rhombohedral CaZnO2 (R-3m, #166) was studied in r2SCAN, where its density ρ equals 3.59 g/cc, its energy above the convex hull of competing phases equals 170 meV atom⁻¹ and its E_coh equals 4.57 eV per atom.

Within r2SCAN, cubic Ti7MoN8 (Fm-3m, #225) (remark: metallic, and in good metals electrons carry most of the heat) is found to have a B/G of 1.60, a v_l of 9.73 km s⁻¹, a shear sound velocity of 5.68 km s⁻¹, an average sound speed v_avg of 6.30 km s⁻¹, a θ_D of 885 K and a minimum lattice thermal conductivity of 2.6 W m⁻¹ K⁻¹.